DFT results

Calculations on SrSnS2 (Cc) with rev-vdW-DF2 yield a unit cell volume of 425.9 Å³, a number of formula units Z of 4 and a volume per atom of 26.62 Å³. With LDA, we obtain for ScIn3O6 (R3) a conventional cell volume (hexagonal axes) of 364.9 Å³, a number of atoms in the cell of 30 and a volume per atom of 12.16 Å³. Calculations on HfZrTiN3 (Imm2) with SevenNet-l3i5 (machine-learned potential) yield a conventional cell volume (Z = 2) of 135.2 Å³ and a volume per atom of 11.26 Å³. With CHGNet 0.3.0 (machine-learned potential), we obtain for Ba2La2ZnW2O12 (R-3) a volume of the unit cell (hexagonal axes) of 807.8 Å³ and a number of atoms in the cell of 57. Calculations on K2RbTlI4 (P2/m) with PBEsol yield a unit-cell volume (Z = 1) of 350.4 Å³. With HSE06, we obtain for Au3NiSn3 (R-3) a unit cell volume (hexagonal axes, Z = 6) of 844.8 Å³ and a volume per atom of 20.11 Å³. With PBEsol, we obtain for TiRuIrSn (Imm2) a unit cell volume of 122.8 Å³ and a number of atoms in the cell of 8. With WC, we obtain for Mg2AgCd (Fm-3m) a conventional cell volume (16 atoms) of 304.3 Å³ and a volume per atom of 19.02 Å³. With r2SCAN, we obtain for SrAlSiO4F (C2/c) a unit cell volume (32 atoms) of 365.8 Å³ and a volume per atom of 11.43 Å³. With SevenNet-0 (machine-learned potential), we obtain for Ca2Mg2OF6 (Pmmn) a unit cell volume (22 atoms) of 285.1 Å³ and a volume per atom of 12.96 Å³. Calculations on Cs2SiSe4 (C2/m) with PBE yield a conventional cell volume (28 atoms) of 1076 Å³. Calculations on Sn4S3Te (Cmmm) with PET-MAD-S 1.6 (machine-learned potential) yield a volume of the conventional unit cell of 426.5 Å³, a number of formula units Z of 2 and a volume per atom of 26.66 Å³. Calculations on Ca2Fe2P2CN (Imma) with PBEsol yield a conventional cell volume of 432.4 Å³, a number of atoms in the cell of 32 and a volume per atom of 13.51 Å³. With PBE, we obtain for InGa3As4 (P3m1) a unit cell volume of 201.3 Å³ and a number of formula units Z of 1. Calculations on ScFe2 (Fd-3m) with r2SCAN yield a unit cell volume of 348.7 Å³ and a number of atoms in the cell of 24. With PBE, we obtain for perovskite potassium nickel trifluoride a cell volume of 66.67 Å³, a number of formula units Z of 1 and a volume per atom of 13.33 Å³. With PBEsol, we obtain for LaY3Si4 (Cm) a cell volume V (32 atoms) of 704.8 Å³ and a volume per atom of 22.03 Å³. With r2SCAN+rVV10, we obtain for HfZrNbTe6 (Cm) a unit cell volume (18 atoms) of 529.7 Å³. With r2SCAN, we obtain for Ti3Mo5 (Pbam) a cell volume V of 254.0 Å³ and a number of formula units Z of 2. Calculations on Zr2Fe (I4/mcm) with PET-OMat-S (machine-learned potential) yield a cell volume V (12 atoms) of 224.8 Å³. Calculations on ZrSn3S7Se (P3m1) with PET-MAD-S 1.6+D3(BJ) (machine-learned potential) yield a cell volume V (Z = 1) of 278.8 Å³. With PBEsol, we obtain for Sc5SiSe3S (Cm) a volume of the unit cell of 383.5 Å³ and a number of formula units Z of 2. With rVV10, we obtain for C6H6N2O2Se (P-1) a cell volume of 363.0 Å³ and a number of formula units Z of 2. With PBEsol, we obtain for Cs2InBiI6 (R3) a volume of the conventional unit cell (hexagonal axes) of 1409 Å³ and a number of atoms in the cell of 30.